DFT results

According to r²SCAN, Ca2AuGa3Al4 (P-4m2) has a C_abs/V of a small sphere in water (400–700 nm) of 9.5 μm²/μm³ and a C_abs/V of a small sphere in water (700–1350 nm) of 5.7 μm²/μm³.

At the r²SCAN level, tetragonal GaGe₂Sn (I-42d) shows a C_abs/V of a small sphere in water (400–700 nm) of 12 μm²/μm³ and a C_abs/V of a small sphere in water (700–1350 nm) of 14 μm²/μm³.

According to r²SCAN, hexagonal AlNbRh (P6₃/mmc) has a C_abs/V of a small sphere in water (400–700 nm) of 10 μm²/μm³ and a C_abs/V of a small sphere in water (700–1350 nm) of 3.5 μm²/μm³.

At the r²SCAN level, tetragonal Nb₂Pd₉Zn (P4/mmm) shows a C_abs/V of a small sphere in water (400–700 nm) of 8.6 μm²/μm³ and a C_abs/V of a small sphere in water (700–1350 nm) of 2.3 μm²/μm³.